* NaZnAs [P4/nmm], (100) surface: DFT (r2SCAN) (remark: on (100), next to As and Zn) kinetic barrier to dissociative adsorption of H$_2$ gas with the r2SCAN meta-GGA 0.871 eV, E$_a$(H$_2$* dissociation, r2SCAN) 0.94 eV, transition-state (TS) energy for H$_2$ splitting at the r2SCAN level 0.87 eV